With r²SCAN+rVV10, we obtain for single-layer ZrSe₂/IrO₂(110) a unrelaxed work of separation of 0.412 J/m², a spacing of 2.207 Å, a work function of the contact of 5.981 eV and a change of vacuum level on adding the sheet of -0.378 eV.
Calculations on monolayer ZrS3 on TaSe2 with r²SCAN+rVV10 yield a unrelaxed work of separation of 0.279 J/m², a spacing of 3.38 Å, a work function of the contact of 5.59 eV and a change of vacuum level on adding the sheet of -0.0677 eV.
With r²SCAN+rVV10, we obtain for single-layer MoSe₂/NbS₂ a unrelaxed work of separation of 0.372 J/m², a spacing of 3.16 Å, a work function of the contact of 6.29 eV and a change of vacuum level on adding the sheet of -0.714 eV.
Calculations on single-layer MoSi₂N₄/RhTe₂ with r²SCAN+rVV10 yield a unrelaxed work of separation of 0.285 J/m², a spacing of 3.521 Å, a work function of the contact of 5.191 eV and a change of vacuum level on adding the sheet of -0.273 eV.